* alpha-MnMoO4-type VCrO$_4$: r2SCAN+U (remark: without scattering by spins) κ$_{ph}$,a (300 K, r2SCAN+U BTE) 9.36 W m⁻¹ K⁻¹, r2SCAN+U phonon thermal conductivity in the b direction at 300 K from the Boltzmann transport equation 8.28 W m⁻¹ K⁻¹, c-axis lattice thermal conductivity at 300 K from the Boltzmann transport equation with r2SCAN+U 9.91 W m⁻¹ K⁻¹, largest eigenvalue of κ$_{lat}$ (r2SCAN+U, phonon BTE, T = 300 K) 10.34 W m⁻¹ K⁻¹, directionally averaged isotopically pure lattice thermal conductivity κ$_{lat}$ at 300 K from the Boltzmann transport equation with r²SCAN+U 9.29 W m⁻¹ K⁻¹
* MoY$_3$O$_6$ (R-3): r2SCAN+U (remark: without scattering by spins) κ$_{ph}$,a (300 K, r2SCAN+U BTE) 16.37 W m⁻¹ K⁻¹, r2SCAN+U phonon thermal conductivity in the b direction at 300 K from the Boltzmann transport equation 16.37 W m⁻¹ K⁻¹, c-axis lattice thermal conductivity at 300 K from the Boltzmann transport equation with r2SCAN+U 13.85 W m⁻¹ K⁻¹, largest eigenvalue of κ$_{lat}$ (r2SCAN+U, phonon BTE, T = 300 K) 16.37 W m⁻¹ K⁻¹, directionally averaged isotopically pure lattice thermal conductivity κ$_{lat}$ at 300 K from the Boltzmann transport equation with r²SCAN+U 15.63 W m⁻¹ K⁻¹
* Mn3O2F4 (P42/mnm): r2SCAN+U (remark: without scattering by spins) κ$_{ph}$,a (300 K, r2SCAN+U BTE) 6.55 W m⁻¹ K⁻¹, r2SCAN+U phonon thermal conductivity in the b direction at 300 K from the Boltzmann transport equation 6.55 W m⁻¹ K⁻¹, c-axis lattice thermal conductivity at 300 K from the Boltzmann transport equation with r2SCAN+U 11.34 W m⁻¹ K⁻¹, largest eigenvalue of κ$_{lat}$ (r2SCAN+U, phonon BTE, T = 300 K) 11.34 W m⁻¹ K⁻¹, directionally averaged isotopically pure lattice thermal conductivity κ$_{lat}$ at 300 K from the Boltzmann transport equation with r²SCAN+U 8.16 W m⁻¹ K⁻¹